Simulation summary

We ran PBEsol on WB2 (space group Pmmn) and found that its EPC constant λ is 0.197 and its electronic mean free path ℓ at 300 K is 22.89 nm.
We ran r2SCAN on Sc3HfN4 (space group Cmmm) and found that its EPC constant λ is 0.268 and its electronic mean free path ℓ at 300 K is 17.16 nm.
We ran PBEsol on fcc Pd (+2.4% uniaxial strain along [110]) and found that its EPC constant λ is 0.347 and its electronic mean free path ℓ at 300 K is 7.484 nm.